## Au<sub>9</sub>Ca<sub>3</sub>Sn<sub>2</sub> [Immm, #71]
r2SCAN results
mean Bader charge (Ca): 1.49 e
mean Bader charge (Au): -0.63 e
mean Bader charge (Sn): 0.60 e

## CsCu<sub>3</sub>S<sub>4</sub>Ti [P2<sub>1</sub>/m, #11]
r2SCAN results
mean Bader charge (Cs): 0.85 e
mean Bader charge (Cu): 0.47 e
mean Bader charge (Ti): 1.70 e
mean Bader charge (S): -0.99 e

## GaPt<sub>2</sub>Zn [P4/mmm, #123]
r2SCAN results
mean Bader charge (Pt): -0.75 e
mean Bader charge (Zn): 0.69 e
mean Bader charge (Ga): 0.80 e

## AgS<sub>4</sub>Sr<sub>2</sub>Y [P2/m, #10]
r2SCAN results
mean Bader charge (Ag): 0.48 e
mean Bader charge (Sr): 1.51 e
mean Bader charge (Y): 2.05 e
mean Bader charge (S): -1.39 e